Formula & Space group & Method & Remark & Result & expt. \\
\hline
C₁₀H₉NO₆ & P-1 & r2SCAN+rVV10 & - & formation energy relative to the convex hull 348 meV atom⁻¹; crystal binding energy relative to isolated atoms 4.97 eV per atom; mass per unit volume 1.67 g/cc & - \\
Mn₂SiO₅ & Pnnm & r2SCAN+U & - & formation energy relative to the convex hull 34 meV atom⁻¹; mass per unit volume 3.72 g/cc & - \\
Sm₃Tb₅N₈ & R-3m & r2SCAN & 4f levels left out & formation energy relative to the convex hull 7 meV atom⁻¹; mass per unit volume 9.16 g/cc & - \\
LiGaI3 & P21/m & r2SCAN+rVV10 & - & formation energy relative to the convex hull 0.0 meV atom⁻¹; crystal binding energy relative to isolated atoms 2.68 eV per atom; mass per unit volume 4.52 g/cc; DFT+SOC formation energy -0.866 eV per atom & - \\
magnesium nitride & P6₃/mmc & r2SCAN & - & formation energy relative to the convex hull 67 meV atom⁻¹; crystal binding energy relative to isolated atoms 3.80 eV per atom; mass per unit volume 2.68 g/cc & Mg3N2 (Ia-3): cohesive energy 439.58 kcal/mol (0 K); Mg3N2 (cubic, Ia-3): density 2.71 g/cm³ (298 K) \\
Na3V5O14 & P31m & r2SCAN & - & formation energy relative to the convex hull 51 meV atom⁻¹; crystal binding energy relative to isolated atoms 5.47 eV per atom; mass per unit volume 2.96 g/cc & - \\
SrCaBiI & R-3m & r2SCAN+rVV10 & - & formation energy relative to the convex hull 48 meV atom⁻¹; crystal binding energy relative to isolated atoms 3.43 eV per atom; mass per unit volume 4.76 g/cc; DFT+SOC formation energy -1.368 eV per atom & - \\
KMgAsI₆ & P312 & r2SCAN+rVV10 & - & formation energy relative to the convex hull 41 meV atom⁻¹; crystal binding energy relative to isolated atoms 2.44 eV per atom; mass per unit volume 4.18 g/cc; DFT+SOC formation energy -0.818 eV per atom & - \\